Simulation summary

Q: What does SevenNet-0 (machine-learned potential) give for GdGa3O6 (C2/m, no. 12) (remark: doubtful: the cell and its end members may not have kept one structure)?
A: The Ga2O3–Gd2O3 mixing energy (C2/m endmembers as reference) is 43.50 meV/atom.